Calculated properties

| formula | symmetry | system | theory | binding energy E_b of one inserted B atom [eV] | excess volume of the cell with one added B atom over the pristine cell [Å³] | change in the cell's net magnetic moment due to a single boron interstitial [μ_B] |
|---|---|---|---|---|---|---|
| GaTi8N4 | I4/m, no. 87 | boron in an interstitial position | DFT (r2SCAN) | -0.25 | 6.8 | 0.00 |